1. LaRuC2 (space group P4_1): r²SCAN unit-cell volume 240.2 Å³, number of formula units Z 4
2. chalcopyrite CuGaTe2: PBEsol unit-cell volume 428.9 Å³, number of formula units Z 4
3. Zr2Ir (space group Fd-3m): r²SCAN unit-cell volume (96 atoms) 1953 Å³, volume per atom 20.34 Å³
4. Mg2ScPd2 (space group C2/m): MACE-MPA-0 (machine-learned potential) unit-cell volume (10 atoms) 180.4 Å³
5. In2TeSe2 (space group Cc): PBEsol unit-cell volume 620.6 Å³, number of formula units Z 4
6. Rh2Ga13 (space group P-1): r²SCAN unit-cell volume (15 atoms) 260.6 Å³, volume per atom 17.37 Å³
7. ScGaN2 (space group R-3m): SCAN unit-cell volume (hexagonal axes) 124.5 Å³, number of formula units Z 3, volume per atom 10.37 Å³
8. Li4SrSb2 (space group R-3m): r²SCAN unit-cell volume (hexagonal axes) 490.6 Å³, number of atoms in the cell 21, volume per atom 23.36 Å³
9. ordered YRe2Si0.5Ge0.5C (space group Amm2): PBEsol unit-cell volume 310.8 Å³, number of atoms in the cell 20, volume per atom 15.54 Å³
10. melilite-type Sr2ZnGe2OS6: r²SCAN unit-cell volume 553.4 Å³, number of formula units Z 2, volume per atom 23.06 Å³
11. Rb5NaSe3 (space group P-62m): PBE unit-cell volume 384.0 Å³, number of atoms in the cell 9, volume per atom 42.67 Å³
12. CuCdVO4 (space group Cmcm): r2SCAN+U+rVV10 unit-cell volume (Z = 4) 346.6 Å³
13. Ge2ZrTiO8 (space group Cmm2): HSE06 unit-cell volume 249.6 Å³, number of formula units Z 2
14. ZrSnSe4 (space group P2/m): PBE+D3(BJ) unit-cell volume 150.2 Å³, number of atoms in the cell 6
15. AgCuZnSiSe4 (space group I-4): LDA unit-cell volume 346.5 Å³, number of formula units Z 2
16. Ho2Mo2C3 (space group C2/m): r²SCAN unit-cell volume 205.1 Å³, number of atoms in the cell 14
17. Cu15Fe3Sc16Ti2O37N2 (space group P-62m): r2SCAN+U unit-cell volume 932.2 Å³, number of atoms in the cell 75, volume per atom 12.43 Å³
18. NiNbO4 (space group C2/m): SevenNet-0 (machine-learned potential) (remark: doubtful: it relaxed to a cell whose proportions differ from the given one's by over 8%) unit-cell volume (24 atoms) 306.8 Å³
19. NaLiMgTe2 (space group P3m1): r²SCAN unit-cell volume (Z = 1) 140.5 Å³
20. BaSiSe3 (space group C2/m): MACE-MPA-0+D3(BJ) (machine-learned potential) unit-cell volume (Z = 4) 579.3 Å³
21. Mg2SSe (space group P-4m2): SevenNet-0 (machine-learned potential) unit-cell volume 100.1 Å³, number of formula units Z 1
22. CrCoF2Cl2 (space group Cmmm): PBE unit-cell volume (12 atoms) 188.2 Å³
23. Zr3Co2Cu (space group P4/mmm): r²SCAN unit-cell volume (6 atoms) 97.65 Å³
24. LiAlO2 (space group P6_3/mmc): r²SCAN unit-cell volume (8 atoms) 65.52 Å³, volume per atom 8.190 Å³